Simulation summary

[DFT-r2SCAN] K2Tl2PtO6 (C2/m): electrons per atom (filled shells, Pt 5d) = 7.6, band centre from the valence band top (filled shells, Pt 5d) = -3.49 eV, electrons per atom (filled shells, O 2p) = 4.9, band centre from the valence band top (filled shells, O 2p) = -2.73 eV
[DFT-PBEsol] ZrWGeSi3 (P4mm): resistivity times mean free path, ρλ (in the basal plane) = 13.17 10⁻¹⁶ Ω m², resistivity times mean free path, ρλ (along c) = 31.88 10⁻¹⁶ Ω m², Poisson's ratio (Hill average) = 0.191, longitudinal speed of sound in a polycrystal = 6.615 km/s, transverse speed of sound in a polycrystal = 4.087 km/s, elastic Debye temperature = 543.4 K
[DFT-r2SCAN] tetragonal MoCrCo2 (P4/mmm): quadrupole coupling size (Cr) = 3.43 MHz, highest NQR line (Cr) = 1.71 MHz, field gradient Vzz (Co) = 1.80 ×10²¹ V/m², field gradient's asymmetry (Co) = 0.48, quadrupole coupling size (Co) = 18.2 MHz, highest NQR line (Co) = 3.82 MHz
[r2SCAN+rVV10] tetragonal Na2MgSnTe4 (I-42m): net moment = 0.00 μB per atom
[r2SCAN + SOC] ε-Ag2V4O11, holes (remark: The undoped crystal's own electrons and holes change the coefficient by 10 μV/K or more up to 10¹⁸ per cm³ at 600 K and up to 10²⁰ at 900 K, and the second set's often at heavier doping and lower temperature too. Those values, of which some even have their sign reversed, hang on the gap, and on giving electrons and holes the same relaxation time. r2SCAN usually makes a gap too narrow. HSE06 gives these bands a gap of 1.87 eV): Seebeck coefficient at 300 K (doping 1e+18 per cm³) = 693 μV/K, Seebeck coefficient at 300 K (doping 1e+19 per cm³) = 494 μV/K, Seebeck coefficient at 300 K (doping 1e+20 per cm³) = 296 μV/K, Seebeck coefficient at 300 K (doping 1e+21 per cm³) = 104 μV/K
[DFT-r2SCAN] rhombohedral Nb4SiSe8 (R3m): hole mass (in the ab plane) = 3.5 m_e, hole mass (along c) = 48 m_e
[DFT-r2SCAN] BaAgZn2 (R-3m) (remark: metallic, and in good metals electrons carry most of the heat): electronic thermal conductivity by Wiedemann Franz at 300 K = 17 W/(m K), bulk over shear modulus = 3.89, longitudinal sound speed = 3.09 km/s, transverse sound speed = 1.35 km/s, mean sound speed = 1.53 km/s, Debye temperature = 154 K, minimum lattice thermal conductivity = 0.37 W/(m K)
[DFT-r2SCAN] Ag2Cr3SbS8 (R-3m), at 600 K: lattice thermal conductivity = 2.1 W/(m K), isotopically pure lattice thermal conductivity = 2.2 W/(m K), lattice thermal conductivity in 100 nm grains = 1.6 W/(m K), lattice thermal diffusivity = 1.0 mm²/s, isochoric heat capacity = 2.05 MJ/(m³ K), heat capacity weighted anharmonic linewidth percent of frequency = 2.7
[r2SCAN+rVV10 shifted to the HSE06 gap] Cs3RbAu2H6 (P-3m1): refractive index at long wavelengths = 1.91, electronic permittivity = 3.63, refractive index at 589 nm = 2.00, birefringence at long wavelengths = 0.099, birefringence at 589 nm = 0.127, Abbe number = 12
[r2SCAN+rVV10] BiAuCl6 (P-1): bulk over shear modulus = 2.00, longitudinal sound speed = 2.55 km/s, transverse sound speed = 1.40 km/s, mean sound speed = 1.56 km/s, Debye temperature = 156 K, minimum lattice thermal conductivity = 0.34 W/(m K)
[r2SCAN+rVV10] triclinic C28H16Cd2N4O8 (P-1): electrons per atom (filled shells, C 2p) = 2.6, band centre from the valence band top (filled shells, C 2p) = -5.06 eV, electrons per atom (filled shells, O 2p) = 4.8, band centre from the valence band top (filled shells, O 2p) = -3.37 eV
[r2SCAN+rVV10] P6/mmm SrPd5(11-21) on Pmc21 AlGaN2(010) [wurtzite (10-10)]: shortest distance across = 2.08 Å, interface dipole = -0.82 eV
[DFT-HSE06] Rb2Li3GaS4 (Ibam): calculated band gap = 4.25 eV
[HSE06+BSE] TlScF6 (R-3), at 10 GPa: binding energy of the lowest direct exciton = 1.304 eV, energy of the lowest bright exciton = 5.193 eV, refractive index at 589 nm with excitons = 1.735
[DFT-PBEsol] A15 Nb3Sn (Pm-3n): density of states within about 0.2 eV of the Fermi level = 1.460 states/eV per atom
[DFT-r2SCAN] Al2Te2O7 (C2/c): electron density of states mass = 1.7 m_e, effective density of conduction states at 300 K = 5.3e+19 per cm³, distance to the next conduction band = 0.40 eV, hole mass = 1.2 m_e, hole density of states mass = 5.7 m_e, effective density of valence states at 300 K = 3.4e+20 per cm³
[HSE12] tetragonal ScTiAuGa (P4mm), using the ScTiIrGa cell parameters: calculated band gap = 0.00 eV
[mBEEF] monoclinic Sc4As2SbSe (P2/m), (001) in-plane biaxial strain of +2.4%: density of states within about 0.2 eV of the Fermi level = 0.300 states/eV per atom
[DFT-r2SCAN] orthorhombic LaYIn2 (Pmmm): mean field temperature = 156 K, Curie Weiss temperature = 140 K, magnon bandwidth = 484 meV
[r2SCAN+rVV10 with HSE06 band edges] polar orthorhombic hafnia-structured ZrO2 (110) with a Pt (001) overlayer: electron barrier = 2.83 eV
[MS-B86bl] trigonal MgCd2O3 (P3m1): volume = 15.3 Å³ per atom
[DFT-r2SCAN] Cu2Hg0.75Mn0.25SnS4 (I-42m), random alloy: mean sizes of spin moments in atomic spheres (Mn) = 4.18 μB
[DFT-HSE06] tetragonal ordered Mg0.25Zn0.75Se (I-42m), V_{Mg} (remark: further charges may be stable): transition level above valence band (+2/0) = 0.58 eV, transition level below conduction band (+2/0) = 2.10 eV, transition level above valence band (0/-1) = 0.94 eV, transition level below conduction band (0/-1) = 1.74 eV, transition level above valence band (-1/-2) = 1.00 eV, transition level below conduction band (-1/-2) = 1.68 eV
[r2SCAN, from the optical spectrum] rhombohedral UHf3N4 (R-3m): plasma energy of the free electrons = 5.62 eV